Crystal  Space group  System  Functional  Result
LaReSi2  #63  on the lattice of LaMnSi2  DFT-PBEsol  lowest optical phonon at the zone centre (negative if imaginary) 67.43 cm⁻¹
In2AlN2As  #156  -  DFT-r2SCAN  energy of formation -0.28 eV/atom